Q: What does HSE06 give for the Mg_{Ga} defect in MgGa2O4 (P4122, #91) (crystallographic site 4b, atomic coordinates (0.5, 0.24, 0)) (remark: further charges may be stable)?
A: The (1+/1-) level relative to the valence band maximum is 0.83 eV and the (1+/1-) level's depth below the conduction band minimum is 3.93 eV.